First-principles data

FeRbCs2Br5F (Cm, no. 8) was studied in r2SCAN+U, where its density equals 3.98 g/cm³ and its energy above competing phases equals 30 meV/atom. Interstitial P in CuAu-ordered Ga2AsP (in the growth that favours it most) was studied in r2SCAN with HSE06 band edges, where its formation energy with Fermi level in mid gap equals 3.42 eV. Ga4CdSb4Se (R3m, no. 160) was studied in r2SCAN+rVV10 and r2SCAN, where its electron Frohlich coupling equals 0.044, its electron polaron binding equals 1.1 meV, its electron polaron mass equals 0.038 m_e, its hole Frohlich coupling equals 0.130, its hole polaron binding equals 3.3 meV and its mean longitudinal polar phonon equals 25 meV. BaSc2O7B2 (R32, no. 155) was studied in r2SCAN meta-GGA, where its powder d equals 1.90 pm/V, its largest d with pump and harmonic polarised alike equals 2.75 pm/V and its Miller ratio equals 0.433 pm/V. ScPt(110)/BaSe3(101) was studied in r2SCAN+rVV10, where its shortest distance across equals 2.47 Å and its interface dipole equals -0.554 eV. ScZr2In3 intermetallic (Cmmm, no. 65) was studied in DFT (PBEsol), where its energy of formation equals -0.42 eV per atom. LaPt2Ga2 intermetallic (I4/mmm, no. 139) was studied in r2SCAN meta-GGA, where its states at the Fermi level per eV per atom of its element (La 5d) equals 0.79, its states at the Fermi level per eV per atom of its element (La 4f) equals 0.13, its states at the Fermi level per eV per atom of its element (Pt 5d) equals 0.30, its states at the Fermi level per eV per atom of its element (Ga 4s) equals 0.064 and its states at the Fermi level per eV per atom of its element (Ga 4p) equals 0.55. Within r2SCAN+rVV10, Sr4As2O(101) surface (I4/mmm, no. 139) (terminated by half a plane of SrO over Sr, from the bulk band edges) is found to have a surface ionization energy of 2.57 eV. Within r2SCAN meta-GGA, Ba7AlB6O18 (R-3, no. 148) is found to have a plasma frequency of 0.42 eV, a rms Fermi velocity of 0.53 ×10⁵ m/s, a resistivity times mean free path of 164 ×10⁻¹⁶ Ω m², a lowest plasma frequency of 0.41 eV, a highest plasma frequency of 0.44 eV and a resistivity times mean free path along best axis of 150 ×10⁻¹⁶ Ω m². Within r2SCAN+rVV10, CaHfBi2 (R-3m) is found to have an elastic constant (C11) of 98.3 GPa, an elastic constant (C12) of 28.3 GPa, an elastic constant (C13) of 41.5 GPa, an elastic constant (C33) of 84.8 GPa, an elastic constant (C44) of 46.6 GPa and an elastic constant (C14) of 18.9 GPa. Electrons in ZnAl4O7 (C2/c) was studied in HSE06+SOC, where its Seebeck coefficient at 600 K (doping 1e+18 per cm³) equals -469 μV/K, its Seebeck coefficient at 600 K (doping 1e+19 per cm³) equals -274 μV/K and its Seebeck coefficient at 600 K (doping 1e+20 per cm³) equals -107 μV/K. Cu(NO3)2 (P21/c) was studied in r2SCAN+rVV10 (remark: the magnetic order is undecided), where its net moment equals 0.11 μB per atom. Within r2SCAN meta-GGA, Na2UTe2O10 (C2/m) is found to have a field gradient Vzz (Na) of -0.83 ×10²¹ V/m², a field gradient's asymmetry (Na) of 0.44, a quadrupole coupling size (Na) of 2.07 MHz, a highest NQR line (Na) of 1.07 MHz, a field gradient Vzz (U) of 86.6 ×10²¹ V/m² and a field gradient's asymmetry (U) of 0.94. magnesium cobalt vanadium oxide (Mg14CoVO16) (Pmmm, no. 47) was studied in r2SCAN+U, where its quadrupole coupling size (V) equals 1.04 MHz and its highest NQR line (V) equals 0.221 MHz. lithium nitride (Li3N) (P6/mmm, no. 191) was studied in DFT (PBEsol), where its hole mass (harmonic mean over directions) equals 1.348 m_e. Ca4CdIn3 (I4/mmm) was studied in r2SCAN meta-GGA, where its shear modulus equals 23 GPa and its Young's modulus equals 58 GPa. Within r2SCAN+U, barium manganese chromium oxide (BaMn3Cr4O12) (Im-3, no. 204) is found to have a bulk modulus of 211 GPa. Within r2SCAN meta-GGA, barium aluminum tin fluoride (Ba2AlSn2F11) (P32, no. 145) is found to have an electrons per atom (filled shells, Sn 5p) of 0.9, a band centre from the valence band top (filled shells, Sn 5p) of -3.16 eV, an electrons per atom (filled shells, F 2p) of 5.7 and a band centre from the valence band top (filled shells, F 2p) of -3.61 eV. FeRh2Pt intermetallic (Pmm2, no. 25) was studied in r2SCAN meta-GGA, where its reflectance (450 nm) equals 72 %, its reflectance (550 nm) equals 72 %, its reflectance (633 nm) equals 73 % and its reflectance (650 nm) equals 73 %. Within HSE06 hybrid DFT, Ho3SbO3 (C2/m, no. 12) (remark: 4f levels left out) is found to have a calculated band gap of 0.88 eV. F replacing O in wolframite-type NbScO4 (P2/c, no. 13) (site 4g at 0.28 0.39 0.06, in the growth that favours it most) was studied in r2SCAN with HSE06 band edges (remark: further charges may be stable), where its formation energy with Fermi level at valence band top (charge +1) equals -3.43 eV, its formation energy with Fermi level at valence band top (charge 0) equals 0.86 eV and its formation energy with Fermi level at valence band top (charge -1) equals 5.66 eV. MgO(100)/Ge(100) was studied in r2SCAN+rVV10, where its shortest distance across equals 3.11 Å and its interface dipole equals -0.23 eV. Within vdW-DF-cx, lanthanum copper gallium antimonide (La2CuGaSb) (P4/mmm, no. 123) is found to have a calculated band gap of 0.00 eV. Within r2SCAN+rVV10, La2YBi2 (P4/mbm) is found to have a bulk modulus of 54 GPa. Within r2SCAN meta-GGA, NdPdSn intermetallic (P-62m, no. 189) is found to have a shear modulus of 45.2 GPa, a Young's modulus of 117 GPa, a Poisson ratio of 0.30, a density of 8.87 g/cm³, a hydrostatic bulk modulus of 95.2 GPa and a universal anisotropy index of 0.16. Within r2SCAN+rVV10, rubidium calcium bismuth phosphide (Rb2Ca2BiP) (P4mm, no. 99) is found to have a mean electron mass of 0.24 electron masses. When GaP (zincblende, F-43m) is measured, the defect level below the conduction band is 82.1 meV, or 0.0821 eV (for Si, donor) and the defect level below the conduction band is 0.082 eV (for Si, donor). Si on Ga's site in wurtzite GaP (P63mc) was studied in HSE06 hybrid DFT, where its transition level above valence band (+1/0) equals 2.14 eV and its transition level below conduction band (+1/0) equals 0.02 eV. Within r2SCAN with HSE06 band edges, Ni replacing Cu in InCuSiS4 (I-4, no. 82) (in the growth that favours it most) is found to have a formation energy with Fermi level in mid gap of 0.49 eV. Within PBEsol with the coupling to phonons, calcium zinc silicide (Ca4ZnSi7) (P-6m2, no. 187) is found to have a Sommerfeld coefficient γ of 20.70 mJ/(mol K²). cesium rubidium bromide (CsRb3Br4) (Pm-3m, no. 221) was studied in HSE06 hybrid DFT, where its calculated least direct gap equals 5.39 eV, its calculated band gap with spin-orbit coupling equals 5.23 eV and its calculated least direct gap with spin-orbit coupling equals 5.23 eV. Interstitial Sr in strontium hafnium oxide (Sr2Hf3O8) (C2/m, no. 12) was studied in r2SCAN with HSE06 band edges (remark: further charges may be stable), where its emission width at 300 K (hole capture at charge +1) equals 0.72 eV. Ir4Co intermetallic (R-3m, no. 166) was studied in DFT (PBEsol), where its bulk modulus equals 349 GPa.